First-principles data

At the r2SCAN level, Hf3Ru4Ga (R-3m) shows a density of states at the Fermi energy including spin-orbit interaction of 0.44 per eV per atom. According to r2SCAN, LaMgOsO6 (P312) has a density of states at the Fermi energy including spin-orbit interaction of 0.42 per eV per atom and a spin-orbit-corrected cohesive energy E_coh of 5.63 eV/atom. At the r2SCAN+rVV10 level, FrInO (Cmce) shows a density of states at the Fermi energy including spin-orbit interaction of 0.018 per eV per atom. According to r2SCAN, Zr2RuPt5 (Pbam) has a density of states at the Fermi energy including spin-orbit interaction of 0.59 per eV per atom and a spin-orbit-corrected cohesive energy E_coh of 6.34 eV/atom. At the r2SCAN level, Ba2InSn3 (Fmmm) shows a density of states at the Fermi energy including spin-orbit interaction of 0.59 per eV per atom. According to r2SCAN, Y5Pt2Bi (I4/mcm) has a density of states at the Fermi energy including spin-orbit interaction of 0.82 per eV per atom. According to r2SCAN, Pr2Re3B6 (C2/c) has a density of states at the Fermi energy including spin-orbit interaction of 0.39 per eV per atom. At the r2SCAN level, RbOsIrP2 (I-4m2) shows a density of states at the Fermi energy including spin-orbit interaction of 0.25 per eV per atom and a spin-orbit-corrected cohesive energy E_coh of 4.97 eV/atom. At the r2SCAN level, Ta4GeC2Sb (P-6m2) shows a density of states at the Fermi energy including spin-orbit interaction of 0.40 per eV per atom. At the r2SCAN+rVV10 level, Y4BiTe2Se (P2/m) shows a density of states at the Fermi energy including spin-orbit interaction of 0.43 per eV per atom. At the r2SCAN+rVV10 level, Ba4PbBr3 (I4/mmm) shows a density of states at the Fermi energy including spin-orbit interaction of 0.35 per eV per atom. At the r2SCAN level, Sr2Pd9Sn4 (P-3m1) shows a density of states at the Fermi energy including spin-orbit interaction of 0.45 per eV per atom.